Within r2SCAN shifted to the HSE06 gap, ordered Cd₀.₇₅Zn₀.₂₅F₂ (space group Pm-3m, cubic) is found to have an absorption threshold for vertical transitions at α = 10 μm⁻¹ of 6.51 eV, a linear absorption coefficient (direct transitions, 589 nm) of 0.00 per μm and a limiting efficiency of a 0.5-micrometre-thick solar cell based on the direct absorption spectrum of 0.0 %.
Within r²SCAN, VNi₅Ir₆ (space group Immm, orthorhombic) is found to have an average Bader charge of V of 1.36 e, an average Bader charge of Ni of 0.26 e and an average Bader charge of Ir of -0.44 e.
Within r²SCAN, Cs₃NdMo₃O₁₂ (space group Pnma, orthorhombic) is found to have an electron effective mass me* along the b direction of 2.4 mₑ.
ordered Mg₀.₅Zn₀.₅Te (space group I-42d, tetragonal) was studied in r2SCAN+rVV10, where its E_f equals -0.77 eV atom⁻¹.
Arsenic substituting for sulfur (As_S) in Cs₂Ba₃Cu₂Sb₂S₁₀ (space group C2/m, monoclinic) (Wyckoff position 8j (0.06, 0.14, 0.74)) was studied in r2SCAN+rVV10 with HSE06 band edges (remark: further charges may be stable), where its FWHM at 300 K of the luminescence from hole capture by a centre of charge -1 equals 0.35 eV.
Within r²SCAN, CaCu2In5 (space group Immm) is found to have a ħω_p of 5.06 eV, a Fermi-surface rms average of vF of 9.21 ×10⁵ m/s, a product of resistivity and mean free path of 18.5 ×10⁻¹⁶ Ω m², a plasma frequency along the direction where it is lowest of 4.38 eV, a largest principal value of ωp of 5.97 eV and a resistivity scaling figure of merit ρλ for the best axis of 13.7 ×10⁻¹⁶ Ω m².
C₈H₁₂N₂S₄ (space group P2₁/c, monoclinic) was studied in r2SCAN+rVV10 shifted to the HSE06 gap, where its static index of refraction (electronic only) equals 1.84, its electronic dielectric constant equals 3.39, its refractive index at 589 nm equals 1.88, its optical birefringence (λ → ∞) equals 0.156, its birefringence (λ = 589 nm) equals 0.172 and its νd equals 30.
Within MACE-MPA-0 (machine-learned potential), AlPS₂Se₂ (space group P1, triclinic) is found to have an E_f of -0.46 eV atom⁻¹.
Within r²SCAN, YAl₃N₄ (space group Cm, monoclinic) is found to have an electronic dielectric constant of 5.02, an ε_ion of 5.31, a refraction index of 2.24, a Δn of 0.074, a reflectivity below the band gap of 0.146 and an optical polarizability of 13.4 Å³ per formula unit.
Within r²SCAN, Sr₇H₁₂Cl₂ (space group P-6, hexagonal) is found to have a powder d_eff of 0.42 pm/V, a d_max for E(2ω) ∥ E(ω) of 0.61 pm/V and a nonlinear optical Miller delta δM of 0.023 pm/V.
AgCrP₂Se₆ (space group C2, monoclinic) was studied in r2SCAN + spin-orbit coupling, where its anisotropy constant K equals 0.034 MJ/m³, its MCA energy equals 0.049 meV per magnetic atom and its spin contribution to the magnetization equals 0.15 T.
Within r²SCAN, a self-trapped electron in Na2UO2(P2O7) (space group Pna21) is found to have an energy gain upon self-trapping of 0.95 eV, an Ec − Et of 1.88 eV, a lattice distortion energy of 0.93 eV and a hopping energy barrier E_hop of 0.27 eV.
Cs₂KVBr₆ (space group Fm-3m, cubic) was studied in r2SCAN+U+rVV10, where its DOS effective mass md* of the conduction band equals 4.4 mₑ, its effective conduction band density of states (300 K) equals 2.3e+20 per cm³, its separation between the lowest conduction band and the next one of the same spin equals 1.17 eV, its energy separation to the opposite-spin conduction band minimum equals 1.20 eV, its valence-band hole effective mass equals 6.9 mₑ and its density-of-states mass md* for holes equals 6.4 mₑ.
Within PET-OMat-S (machine-learned potential), CsHN2MoO9 (space group P21/c) (remark: without LO-TO splitting) is found to have a top zone-centre optical mode of 3263 cm-1.
Within r²SCAN, Ag₄SeF (space group P2₁/m, monoclinic) is found to have an E_f of -0.42 eV atom⁻¹.
Ag3SeO4F (space group P-43m) was studied in HISS, where its minimum optical phonon frequency ω_min at the Γ point (imaginary modes negative) equals 48.95 cm-1.